{"compound": "SnGa2ZnSr", "space_group": "Imm2", "method": "r²SCAN", "width of the hyperbolic region [eV]": 0.40, "average imaginary part of the interband relative permittivity (800–2500 nm)": 34}